Simulation summary

r²SCAN+rVV10 shifted to the HSE06 gap gives Cs2CeP2S7 [C2] a principal refractive index at 589 nm (axis inclined 28° to c) of 1.93, a refractive index n$_{b}$ at 589 nm of 2.00 and an index of refraction at 589 nm along a principal axis tilted 17° from a of 2.03.
r²SCAN with spin–orbit coupling gives RhFeF$_{6}$ [R$\bar{3}$] a m$_{orb}$(Rh) for M ∥ c of 0.014 μ_B and a m$_{orb}$(Rh) for M ∥ a of 0.018 μ_B.